DFT results

TiBr2 (space group No. 164) was studied in r2SCAN+U+rVV10, where its total spin moment equals 0.00 μB/formula unit. La2SnO5 (space group No. 33) was studied in r2SCAN+rVV10, where its net moment equals 0.00 μB/formula unit.